PtLa6Se5 [No. 12] / r2SCAN+rVV10 / density of states at the Fermi energy: 0.43 per eV per atom
BiRuY3 [No. 11] / r2SCAN+rVV10 / density of states at the Fermi energy: 0.56 per eV per atom